TiIn2Cl5 in Cm | r2SCAN+U+rVV10 | other spins edge below the valence band top: 0.64 eV | other spins edge above the conduction band bottom: 0.58 eV
V2MnSrNa2O8 in P21/c | r2SCAN+U | other spins edge below the valence band top: 1.83 eV | other spins edge above the conduction band bottom: 0.02 eV
CuCdSe2O6 in P21/c | r2SCAN+U | other spins edge below the valence band top: 0.04 eV | other spins edge above the conduction band bottom: 2.11 eV
C10H11Br3N4NiO in P-1 | r2SCAN+rVV10 | other spins edge below the valence band top: 0.40 eV | other spins edge above the conduction band bottom: 0.01 eV
LiRb4F6 in Cc | DFT (r2SCAN) | other spins edge below the valence band top: 0.00 eV | other spins edge above the conduction band bottom: 4.88 eV
C38H30CuN4O4 in P-1 | r2SCAN+rVV10 | other spins edge below the valence band top: 0.21 eV | other spins edge above the conduction band bottom: 0.37 eV
SrCuCr2O8 in P-1 | r2SCAN+U | other spins edge below the valence band top: 0.10 eV | other spins edge above the conduction band bottom: 0.71 eV
Fe3CrSb2P6O24 in R3 | r2SCAN+U | other spins edge below the valence band top: 0.48 eV | other spins edge above the conduction band bottom: 0.03 eV